Calculated properties

According to r²SCAN+U, Ba7Ca2Mn3Nb2O20 (R-3m) has a net magnetic moment of 0.00 μB/atom.